First-principles data

r²SCAN predicts that Ga$_3$MgSr$_2$ (Fmmm) has an interband ε$_2$ at 0.5 eV of 62, an interband ε$_2$ at 0.75 eV of 48, an interband ε$_2$ at 1 eV of 25, an interband ε$_2$ at 1.25 eV of 22, an interband ε$_2$ at 1.5 eV of 21 and an interband ε$_2$ at 2 eV of 18.

r²SCAN predicts that PdCoSb (P4/nmm) has a bulk resistivity times mean free path along the axis where the product is largest of 39.3 ×10⁻¹⁶ Ω m².

r2SCAN+rVV10 gives Ag$_2$Y$_3$KSe$_6$ (C2/m) a 3p orbital population per K atom (occupied states) of 6.0, a VBM-referenced center of mass of the occupied K 3p partial DOS of -12.90 eV, a 4d orbital population per Ag atom (occupied states) of 9.9, a VBM-referenced center of mass of the occupied Ag 4d partial DOS of -3.04 eV, a 4d orbital population per Y atom (occupied states) of 1.8 and a 4p orbital population per Se atom (occupied states) of 4.8.

r²SCAN gives Mn$_2$CrV$_3$ (P4/mmm) an interband ε$_2$ at 0.5 eV of 48, an interband ε$_2$ at 0.75 eV of 48, an interband ε$_2$ at 1 eV of 32, an interband ε$_2$ at 1.25 eV of 25, an interband ε$_2$ at 1.5 eV of 21 and an interband ε$_2$ at 2 eV of 19.

r²SCAN gives RuAl$_2$O$_6$ (Pnma) (remark: the magnetic order is undecided) a maximum on-site magnetic moment of 1.07 μB, a net magnetization of 0.25 T, a magnitude of the spin polarization at the Fermi level of 100 % and an energy of the lowest non-ferromagnetic order relative to the ferromagnetic state of 0.0 meV per magnetic atom.

GFN1-xTB (tight binding) predicts that Si$_2$C$_3$ (Imma) has a mean atomic volume of 11 Å^3/atom.

r2SCAN with HSE06 band edges predicts that a $\mathrm{F_{Se}}$ center in Mg$_6$SeS$_5$ (C2/m) has a trap level E$_t$ − E$_v$ (+/0) of 3.49 eV and a trap depth E$_c$ − E$_t$ (+/0) of 0.05 eV.

r²SCAN gives Al$_2$Ni$_9$Mn (P4/mmm) a site-resolved magnetic moment (Mn) of 3.54 μB and a site-resolved magnetic moment (Al) of -0.04 μB.